tetragonal Sr2Ge2Sb (space group P4/mbm); r2SCAN+rVV10; hull distance 127 meV atom⁻¹; cohesive energy E_c 3.67 eV atom⁻¹; electronic density of states at the Fermi level N(E_F) 0.25 per eV per atom; unrenormalised electronic heat capacity coefficient 2.95 mJ/(mol K²); crystallographic density D_x 5.32 g/cc; energy of formation including the spin-orbit interaction -0.706 eV atom⁻¹
rhombohedral Hf2Ti2Nb3 (space group R-3m); r2SCAN; hull distance 83 meV atom⁻¹; cohesive energy E_c 5.84 eV atom⁻¹; electronic density of states at the Fermi level N(E_F) 1.25 per eV per atom; unrenormalised electronic heat capacity coefficient 20.65 mJ/(mol K²); crystallographic density D_x 9.09 g/cc; energy of formation including the spin-orbit interaction 0.070 eV atom⁻¹
Co2Ni3Al2 (space group C2/m), (001) surface, 11.2 Å film; PBEsol+DMFT; coefficient of the T-linear term in the electronic heat capacity 125.23 mJ/(mol K²)
tetragonal Ca4SnSb (space group P4/mmm); r2SCAN; hull distance 43 meV atom⁻¹; cohesive energy E_c 3.23 eV atom⁻¹; electronic density of states at the Fermi level N(E_F) 0.50 per eV per atom; unrenormalised electronic heat capacity coefficient 7.08 mJ/(mol K²); crystallographic density D_x 3.21 g/cc; energy of formation including the spin-orbit interaction -0.873 eV atom⁻¹
orthorhombic Mn2Pd5Au (space group Pbam); r2SCAN; hull distance 5 meV atom⁻¹; cohesive energy E_c 4.18 eV atom⁻¹; electronic density of states at the Fermi level N(E_F) 0.62 per eV per atom; unrenormalised electronic heat capacity coefficient 11.68 mJ/(mol K²); crystallographic density D_x 11.48 g/cc; energy of formation including the spin-orbit interaction -0.384 eV atom⁻¹
tetragonal La2ZnBi4 (space group P-4m2); r2SCAN+rVV10; hull distance 0.0 meV atom⁻¹; cohesive energy E_c 3.68 eV atom⁻¹; electronic density of states at the Fermi level N(E_F) 0.32 per eV per atom; unrenormalised electronic heat capacity coefficient 5.39 mJ/(mol K²); crystallographic density D_x 9.20 g/cc; energy of formation including the spin-orbit interaction -0.773 eV atom⁻¹
orthorhombic Mg2AgIn3 (space group Pmm2); r2SCAN; hull distance 66 meV atom⁻¹; cohesive energy E_c 2.31 eV atom⁻¹; electronic density of states at the Fermi level N(E_F) 0.38 per eV per atom; unrenormalised electronic heat capacity coefficient 5.34 mJ/(mol K²); crystallographic density D_x 6.08 g/cc
monoclinic RhNi5Cu6 (space group P2/m); PBEsol+DMFT; coefficient of the T-linear term in the electronic heat capacity 70.63 mJ/(mol K²)
orthorhombic La4SbSe2S (space group Imma); r2SCAN+rVV10; hull distance 33 meV atom⁻¹; cohesive energy E_c 5.63 eV atom⁻¹; electronic density of states at the Fermi level N(E_F) 0.51 per eV per atom; unrenormalised electronic heat capacity coefficient 9.68 mJ/(mol K²); crystallographic density D_x 6.18 g/cc; energy of formation including the spin-orbit interaction -2.107 eV atom⁻¹
tetragonal CaAl (space group I4/mmm); r2SCAN; hull distance 21 meV atom⁻¹; cohesive energy E_c 3.11 eV atom⁻¹; electronic density of states at the Fermi level N(E_F) 0.52 per eV per atom; unrenormalised electronic heat capacity coefficient 2.44 mJ/(mol K²); crystallographic density D_x 2.16 g/cc
Ta2MoSe4Te2 (space group P3m1); PBEsol+DMFT; coefficient of the T-linear term in the electronic heat capacity 15.876 mJ/(mol K²)
orthorhombic Gd2NiCuIn (space group Amm2); r2SCAN; hull distance 0.0 meV atom⁻¹; cohesive energy E_c 4.23 eV atom⁻¹; electronic density of states at the Fermi level N(E_F) 0.54 per eV per atom; unrenormalised electronic heat capacity coefficient 6.35 mJ/(mol K²); crystallographic density D_x 8.62 g/cc
glassy Se68As32; r2SCAN+rVV10 (remark: a learned potential made the glass); vibrational contribution to the entropy at 300 K 5.12 k_B per atom; ZPE 25.7 meV atom⁻¹
tetragonal Zr5Ni4Al (space group P4/m); r2SCAN; vibrational entropy at 50 K 31 J/(mol K); vibrational entropy at 100 K 111 J/(mol K); vibrational entropy at 200 K 247 J/(mol K); vibrational entropy at 298 K 338 J/(mol K); vibrational entropy at 600 K 507 J/(mol K); vibrational entropy at 1000 K 634 J/(mol K)
monoclinic Ti6C5 (space group C2/m), element: C; r2SCAN, harmonic; r2SCAN ratio of the top to the bottom of the first phonon gap (1 if gapless) 1.19; E_ZPE (r2SCAN) 80.2 meV atom⁻¹; entropy of lattice vibrations at 298 K at the r2SCAN level 145 J/(mol K); mean vibration frequency of carbon atoms with the r²SCAN meta-GGA 587 1/cm; ⟨F⟩_C (r²SCAN) 250 N/m; r2SCAN rms vibrational amplitude of C per Cartesian direction at 0 K 0.0505 Å
hexagonal Ba3TiIr2O9 (space group P6_3/mmc); r2SCAN; hull distance 0.0 meV atom⁻¹; cohesive energy E_c 5.75 eV atom⁻¹; electronic density of states at the Fermi level N(E_F) 0.26 per eV per atom; unrenormalised electronic heat capacity coefficient 9.2 mJ/(mol K²); crystallographic density D_x 8.16 g/cc; energy of formation including the spin-orbit interaction -2.397 eV atom⁻¹